DFT results

Ca2PI (R-3m, #166) by r2SCAN+rVV10 => Ca-projected ⟨ω_ph⟩ 171 cm⁻¹, P-projected ⟨ω_ph⟩ 234 cm⁻¹, I-projected ⟨ω_ph⟩ 70 cm⁻¹
LiRhS4 (P21/c) by r2SCAN => average phonon frequency 279 cm⁻¹, T_D derived from the average phonon frequency 534 K, largest gap in the vibrational density of states (VDOS) 40 cm⁻¹, zero-point vibrational energy 51.8 meV/atom, specific heat at constant volume at 298 K 0.534 kJ/(kg K)
BaPtRuO6 (P312, #149) by r2SCAN => average phonon frequency 338 cm⁻¹, T_D derived from the average phonon frequency 649 K, largest gap in the vibrational density of states (VDOS) 113 cm⁻¹, zero-point vibrational energy 62.9 meV/atom, specific heat at constant volume at 298 K 0.329 kJ/(kg K)
Rb6CaI8 (R-3, #148) by r2SCAN+rVV10 => Rb-projected ⟨ω_ph⟩ 67 cm⁻¹, Ca-projected ⟨ω_ph⟩ 158 cm⁻¹, I-projected ⟨ω_ph⟩ 60 cm⁻¹
Cs2CdBr2Cl2 (I4/mmm, #139) by r2SCAN+rVV10 => Cs-projected ⟨ω_ph⟩ 56 cm⁻¹, Cd-projected ⟨ω_ph⟩ 103 cm⁻¹, Br-projected ⟨ω_ph⟩ 82 cm⁻¹, Cl-projected ⟨ω_ph⟩ 144 cm⁻¹
cupromolybdite (Cu3Mo2O9) by r2SCAN => Cu-projected ⟨ω_ph⟩ 200 cm⁻¹, Mo-projected ⟨ω_ph⟩ 295 cm⁻¹, O-projected ⟨ω_ph⟩ 431 cm⁻¹
α-iron tetraphosphide by r2SCAN => Fe-projected ⟨ω_ph⟩ 294 cm⁻¹, P-projected ⟨ω_ph⟩ 351 cm⁻¹
BaSc2(P2O7)2 (P-1, #2) by r2SCAN => Ba-projected ⟨ω_ph⟩ 75 cm⁻¹, Sc-projected ⟨ω_ph⟩ 293 cm⁻¹, P-projected ⟨ω_ph⟩ 646 cm⁻¹, O-projected ⟨ω_ph⟩ 517 cm⁻¹
CoMnWO6 (P-31c, #163) by r2SCAN+U => Co-projected ⟨ω_ph⟩ 182 cm⁻¹, Mn-projected ⟨ω_ph⟩ 337 cm⁻¹, W-projected ⟨ω_ph⟩ 172 cm⁻¹, O-projected ⟨ω_ph⟩ 480 cm⁻¹
neptunium triiodide (Cmcm, #63) by r2SCAN+rVV10 => Np-projected ⟨ω_ph⟩ 76 cm⁻¹, I-projected ⟨ω_ph⟩ 85 cm⁻¹
(H3O)LiSO4 (Pna21) by r2SCAN => Li-projected ⟨ω_ph⟩ 387 cm⁻¹, H-projected ⟨ω_ph⟩ 1610 cm⁻¹, S-projected ⟨ω_ph⟩ 683 cm⁻¹, O-projected ⟨ω_ph⟩ 494 cm⁻¹
InCrSbO6 (P42nm, #102) by r2SCAN+U => In-projected ⟨ω_ph⟩ 180 cm⁻¹, Cr-projected ⟨ω_ph⟩ 322 cm⁻¹, Sb-projected ⟨ω_ph⟩ 226 cm⁻¹, O-projected ⟨ω_ph⟩ 455 cm⁻¹
CaCuSb (P63/mmc) by r2SCAN => average phonon frequency 133 cm⁻¹, T_D derived from the average phonon frequency 255 K, largest gap in the vibrational density of states (VDOS) 0 cm⁻¹, zero-point vibrational energy 24.8 meV/atom, specific heat at constant volume at 298 K 0.319 kJ/(kg K)
iron chlorine boracite (R3c, #161) by r2SCAN+U => Fe-projected ⟨ω_ph⟩ 190 cm⁻¹, B-projected ⟨ω_ph⟩ 868 cm⁻¹, O-projected ⟨ω_ph⟩ 605 cm⁻¹, Cl-projected ⟨ω_ph⟩ 164 cm⁻¹
CdV2(P2O7)2 (P-1, #2) by r2SCAN+U => Cd-projected ⟨ω_ph⟩ 95 cm⁻¹, V-projected ⟨ω_ph⟩ 302 cm⁻¹, P-projected ⟨ω_ph⟩ 643 cm⁻¹, O-projected ⟨ω_ph⟩ 524 cm⁻¹
lanthanum phosphate (Cmcm, #63) by r2SCAN => La-projected ⟨ω_ph⟩ 137 cm⁻¹, P-projected ⟨ω_ph⟩ 643 cm⁻¹, O-projected ⟨ω_ph⟩ 485 cm⁻¹